Within AMSET (on r²SCAN+U's bands), Li₃CuO₃ (P4₂/mnm) is found to have a μ_n (photodiode) of 8.2 cm²/(V s) and a mobility μ_p of holes in the photodiode material of 1.3 cm²/(V s).